Within r2SCAN, DyNi4P2 in #136 is found to have an electric field gradient Vzz at Ni of -1.59 ×10²¹ V/m², an EFG asymmetry parameter η at the Ni site of 0.22, an abs(CQ) for Ni of 6.23 MHz, a highest-frequency Ni NQR line of 3.14 MHz, an electric field gradient Vzz at P of 2.54 ×10²¹ V/m² and an EFG asymmetry parameter η at the P site of 0.74.
Within r2SCAN, Li5SbSe4 in #71 is found to have an electric field gradient Vzz at Sb of 2.74 ×10²¹ V/m², an EFG asymmetry parameter η at the Sb site of 0.51, an abs(CQ) for Sb of 36.0 MHz and a highest-frequency Sb NQR line of 10.3 MHz.
Au7Ga3 in #186 was studied in r2SCAN, where its electric field gradient Vzz at Ga equals 1.10 ×10²¹ V/m², its EFG asymmetry parameter η at the Ga site equals 0.07, its abs(CQ) for Ga equals 4.56 MHz and its highest-frequency Ga NQR line equals 2.28 MHz.
YAu8Zn4 in #139 was studied in r2SCAN, where its electric field gradient Vzz at Y equals 3.32 ×10²¹ V/m², its EFG asymmetry parameter η at the Y site equals 0.00, its electric field gradient Vzz at Zn equals 2.63 ×10²¹ V/m², its EFG asymmetry parameter η at the Zn site equals 0.74, its abs(CQ) for Zn equals 7.75 MHz and its highest-frequency Zn NQR line equals 2.14 MHz.
ZnVO3F in P21/m was studied in r2SCAN, where its electric field gradient Vzz at Zn equals -5.57 ×10²¹ V/m², its EFG asymmetry parameter η at the Zn site equals 0.99, its abs(CQ) for Zn equals 16.4 MHz, its highest-frequency Zn NQR line equals 4.35 MHz, its electric field gradient Vzz at V equals 5.03 ×10²¹ V/m² and its EFG asymmetry parameter η at the V site equals 0.70.
Sr6SbP2I3 in #12 was studied in r2SCAN+rVV10, where its electric field gradient Vzz at Sb equals 5.03 ×10²¹ V/m², its EFG asymmetry parameter η at the Sb site equals 0.02, its abs(CQ) for Sb equals 66.0 MHz, its highest-frequency Sb NQR line equals 19.8 MHz, its electric field gradient Vzz at P equals 1.56 ×10²¹ V/m² and its EFG asymmetry parameter η at the P site equals 0.02.
Rb2CrSnBr6 in #139 was studied in r2SCAN+U+rVV10, where its electric field gradient Vzz at Rb equals -0.20 ×10²¹ V/m², its EFG asymmetry parameter η at the Rb site equals 0.00, its abs(CQ) for Rb equals 0.660 MHz, its highest-frequency Rb NQR line equals 0.330 MHz, its electric field gradient Vzz at Cr equals 6.28 ×10²¹ V/m² and its EFG asymmetry parameter η at the Cr site equals 0.00.
CaZnAsCl in #166 was studied in r2SCAN+rVV10, where its electric field gradient Vzz at Ca equals 0.78 ×10²¹ V/m², its EFG asymmetry parameter η at the Ca site equals 0.00, its abs(CQ) for Ca equals 0.772 MHz, its highest-frequency Ca NQR line equals 0.165 MHz, its electric field gradient Vzz at Zn equals 0.94 ×10²¹ V/m² and its EFG asymmetry parameter η at the Zn site equals 0.00.
Within r2SCAN+rVV10, HfZrS4 in #12 is found to have an electric field gradient Vzz at Hf of -1.54 ×10²¹ V/m², an EFG asymmetry parameter η at the Hf site of 0.55, an abs(CQ) for Hf of 125 MHz, a highest-frequency Hf NQR line of 26.0 MHz, an electric field gradient Vzz at Zr of -0.52 ×10²¹ V/m² and an EFG asymmetry parameter η at the Zr site of 0.03.
La2AgZn3Sn4 in P-4m2 was studied in r2SCAN, where its electric field gradient Vzz at La equals 3.30 ×10²¹ V/m², its EFG asymmetry parameter η at the La site equals 0.49, its abs(CQ) for La equals 16.5 MHz, its highest-frequency La NQR line equals 3.44 MHz, its electric field gradient Vzz at Ag equals -4.64 ×10²¹ V/m² and its EFG asymmetry parameter η at the Ag site equals 0.00.
TaFe3B2 in #191 was studied in r2SCAN, where its electric field gradient Vzz at B equals -1.16 ×10²¹ V/m², its EFG asymmetry parameter η at the B site equals 0.00, its abs(CQ) for B equals 1.14 MHz and its highest-frequency B NQR line equals 0.571 MHz.
Rb3Y2ScSe6 in #12 was studied in r2SCAN+rVV10, where its electric field gradient Vzz at Y equals 1.58 ×10²¹ V/m², its EFG asymmetry parameter η at the Y site equals 0.06, its electric field gradient Vzz at Sc equals 0.162 ×10²¹ V/m², its EFG asymmetry parameter η at the Sc site equals 0.46, its abs(CQ) for Sc equals 0.864 MHz and its highest-frequency Sc NQR line equals 0.181 MHz.
Tm3Mn3Ga2Si in #189 was studied in r2SCAN, where its electric field gradient Vzz at Mn equals -3.00 ×10²¹ V/m², its EFG asymmetry parameter η at the Mn site equals 0.91, its abs(CQ) for Mn equals 24.0 MHz, its highest-frequency Mn NQR line equals 6.44 MHz, its electric field gradient Vzz at Ga equals 2.66 ×10²¹ V/m² and its EFG asymmetry parameter η at the Ga site equals 0.66.
Within r2SCAN, CaBi3O(PO4)3 in #11 is found to have an electric field gradient Vzz at Ca of -2.74 ×10²¹ V/m², an EFG asymmetry parameter η at the Ca site of 0.87, an abs(CQ) for Ca of 2.71 MHz and a highest-frequency Ca NQR line of 0.533 MHz.
Within r2SCAN, NaZnAsO4 (sodium zinc arsenate) in #173 is found to have an electric field gradient Vzz at Zn of 2.24 ×10²¹ V/m², an EFG asymmetry parameter η at the Zn site of 0.46, an abs(CQ) for Zn of 6.60 MHz, a highest-frequency Zn NQR line of 1.91 MHz, an electric field gradient Vzz at As of -1.26 ×10²¹ V/m² and an EFG asymmetry parameter η at the As site of 0.77.
Na2LiGdI6 in #5 was studied in r2SCAN+rVV10, where its electric field gradient Vzz at Li equals -0.012 ×10²¹ V/m², its EFG asymmetry parameter η at the Li site equals 0.54, its abs(CQ) for Li equals 0.011 MHz, its highest-frequency Li NQR line equals 0.006 MHz, its electric field gradient Vzz at Gd equals -1.35 ×10²¹ V/m² and its EFG asymmetry parameter η at the Gd site equals 0.21.